Calculations on NaMg2In2Cl7 in C2/m with r²SCAN+rVV10 yield an average electron effective mass of 0.89 m₀.
Calculations on La vacancy in pyrochlore La2Hf2O7 in Fd-3m (in the growth that favours it most) with r²SCAN with HSE06 band edges yield a defect formation energy at the valence band maximum (q = +3) of 3.57 eV, a defect formation energy at the valence band maximum (q = +2) of 4.00 eV, a defect formation energy at the valence band maximum (q = +1) of 4.87 eV, a defect formation energy at the valence band maximum (q = 0) of 5.59 eV, a defect formation energy at the valence band maximum (q = -2) of 7.46 eV and a defect formation energy at the valence band maximum (q = -3) of 8.57 eV.
With r²SCAN+rVV10, we obtain for FrAuUSe₃ in Cmcm, No. 63 a per-atom electron population of the occupied Au(5d) states of 9.6, a mean energy of the filled gold 5d states measured from the Fermi level of -4.35 eV, a per-atom electron population of the occupied U(6d) states of 2.4, a per-atom electron population of the occupied U(5f) states of 2.9, a mean energy of the filled uranium 5f states measured from the Fermi level of -0.92 eV and a per-atom electron population of the occupied Se(4p) states of 4.6.
Calculations on KNaSiF6 in Pnma with r2SCAN meta-GGA yield a per-atom electron population of the occupied K(3p) states of 6.0, a potassium 3p band centre (filled states only, valence band top at zero) of -8.89 eV, a per-atom electron population of the occupied Si(3p) states of 0.6, a silicon 3p band centre (filled states only, valence band top at zero) of -3.87 eV, a per-atom electron population of the occupied F(2p) states of 5.7 and a fluorine 2p band centre (filled states only, valence band top at zero) of -1.77 eV.
With r2SCAN meta-GGA, we obtain for the calcium–vacancy complex (Ca(Hf)–V(O)) in monoclinic HfO₂ in P2₁/c, No. 14 (remark: the host may rearrange around Ca_Hf–v_O(+2); a lower state of Ca_Hf–v_O(+2) may be missing) a (+2/0) thermodynamic transition level above the valence band edge of 0.01 eV.
With DFT-LDA, we obtain for a (010)-oriented surface of MgZn₂Te₃ in Cc, No. 9 (13.2 Å film) a computed minimum direct band gap of 1.741 eV.
With r²SCAN+U, we obtain for Cu₃GaV₄O₁₄ in P1, No. 1 a C11 of 98.4 GPa, a C12 of 56.4 GPa, a C13 of 57.3 GPa, a C22 of 97.5 GPa, a C23 of 60.9 GPa and a C33 of 146 GPa.
Calculations on FePt₅Bi in P4/mmm, No. 123 with r2SCAN meta-GGA yield a formation enthalpy of -0.20 eV/atom.
Calculations on AlGaN₂ in P3m1, No. 156 (3 + 3 superlattice) with DFT (PBEsol) yield a Debye temperature Θ_D from the average sound velocity of 726.1 K.
With r²SCAN+rVV10 shifted to the HSE06 gap, we obtain for Ca3AsP2 in P-62m a long-wavelength index of refraction of 2.79, a high-frequency dielectric constant of 7.77, a real part of the complex refractive index at 589 nm of 3.29, a static electronic birefringence of 0.745, an optical anisotropy Δn (589 nm) of 1.268 and a direct-transition absorption onset at α = 1 × 10⁴ cm⁻¹ of 1.91 eV.
With SevenNet-0 (machine-learned potential), we obtain for Heusler MnRh₂Ge in Fm3̄m, No. 225 a formation enthalpy of -0.47 eV/atom.
Calculations on AgSbF₆(110) deposited on AlF₃(101̄4) with r²SCAN+rVV10 with HSE06 band edges yield a ΔE_v (film relative to the substrate) of 3.41 eV and a ΔE_c (film relative to the substrate) of -4.00 eV.